[r2SCAN+rVV10] Sc4BBr6 (space group Pbam): Sc 3d contribution to N(EF) in states per eV per Sc atom = 0.80, B 2p contribution to N(EF) in states per eV per B atom = 0.043, Br 4p contribution to N(EF) in states per eV per Br atom = 0.029
[DFT-PBEsol] Na2AuCoO4 (space group Pm), P = 8 GPa: largest single-site spin moment (m_max) = 1.453 μB
[r2SCAN with HSE06's shift] glassy Ge–Sb–Se (44 at.% Ge, 25 at.% Sb and 31 at.% Se) (remark: a learned potential made the glass; this method failed a lab check: Tauc gap, between like materials): computed optical band gap (Tauc) = 0.417 eV
[r2SCAN+rVV10] YbIn2Se4 (space group Cccm): average QTAIM charge of Yb = 1.58 e, average QTAIM charge of In = 1.12 e, average QTAIM charge of Se = -0.95 e